{"formula": "BaZrO₃", "sg": "Imma, no. 74", "xc": "r2SCAN", "unit-cell volume (20 atoms) [Å³]": 297.4}
{"formula": "Zr2TcFe3", "sg": "P63/mmc", "xc": "r2SCAN", "unit-cell volume [Å³]": 184.4, "number of formula units Z": 2}
{"formula": "Ruddlesden-Popper Ba₂ZrS₄", "xc": "r2SCAN0", "unit-cell volume (14 atoms) [Å³]": 389.9}
{"formula": "K₃AsSe₃", "sg": "P2₁3, no. 198", "xc": "r2SCAN+rVV10", "unit-cell volume [Å³]": 894.6, "number of atoms in the cell": 28}
{"formula": "Cu₂Al₃", "sg": "P-3m1, no. 164", "xc": "r2SCAN-L", "unit-cell volume (5 atoms) [Å³]": 72.91}
{"formula": "In₂Ga₂P₃As", "sg": "R3m, no. 160", "xc": "GFN1-xTB (tight binding)", "unit-cell volume (hexagonal axes) [Å³]": 586.1, "number of formula units Z": 3}
{"formula": "HfSn3Zr4O2", "sg": "Fmmm", "xc": "PBEsol", "unit-cell volume (40 atoms) [Å³]": 761.3}
{"formula": "Sr₃MnSi₂O₈", "sg": "P-3m1, no. 164", "xc": "r2SCAN+U", "unit-cell volume [Å³]": 184.4, "number of formula units Z": 1}
{"formula": "tetragonal ZrOS", "xc": "r2SCAN", "unit-cell volume [Å³]": 82.66, "number of formula units Z": 2}
{"formula": "Hf₇ZrC₈", "sg": "Fm-3m, no. 225", "xc": "r2SCAN", "unit-cell volume (64 atoms) [Å³]": 803.8}
{"formula": "K₂BeI₄", "sg": "P2₁/m, no. 11", "xc": "r2SCAN+rVV10", "unit-cell volume [Å³]": 528.5, "number of atoms in the cell": 14}
{"formula": "Re2Pd2Ag", "sg": "I4/mmm", "xc": "r2SCAN", "unit-cell volume [Å³]": 152.3, "number of atoms in the cell": 10}
{"formula": "K2FeIO6", "sg": "R-3m", "xc": "HSE06", "unit-cell volume (hexagonal axes) [Å³]": 801.0, "number of atoms in the cell": 60}
{"formula": "Ca₇PdSn₁₆O₃₂", "sg": "Cm, no. 8", "xc": "r2SCAN", "unit-cell volume (Z = 2) [Å³]": 1707, "volume per atom [Å³]": 15.24}
{"formula": "EuPd₂", "sg": "Fd-3m, no. 227", "xc": "r2SCAN", "unit-cell volume [Å³]": 467.8, "number of formula units Z": 8}
{"formula": "C₁₂H₈Cl₃NO₂S", "sg": "P-1, no. 2", "xc": "r2SCAN+rVV10", "unit-cell volume [Å³]": 653.4, "number of atoms in the cell": 54}